{"compound": "Au1 Nd2 O1 P2", "space_group": "#12", "method": "DFT-r2SCAN", "remark": "has imaginary modes", "phonon ω_min (imaginary modes negative) [1/cm]": -15}
{"compound": "K1 La1 S4 Si1", "space_group": "#11", "method": "r2SCAN+rVV10", "remark": "has imaginary modes", "phonon ω_min (imaginary modes negative) [1/cm]": -35, "maximum phonon wavenumber [1/cm]": 596, "zone-center wavenumber νLO of the highest longitudinal mode [1/cm]": 596}
{"compound": "F11 Ga1 Ta2", "space_group": "#72", "method": "DFT-r2SCAN", "remark": "has imaginary modes", "phonon ω_min (imaginary modes negative) [1/cm]": -38, "maximum phonon wavenumber [1/cm]": 701}
{"compound": "Ba1 C4 Fe3 O12", "space_group": "#146", "method": "r2SCAN+U", "remark": "has imaginary modes", "phonon ω_min (imaginary modes negative) [1/cm]": -185, "maximum phonon wavenumber [1/cm]": 1593, "zone-center wavenumber νLO of the highest longitudinal mode [1/cm]": 1593}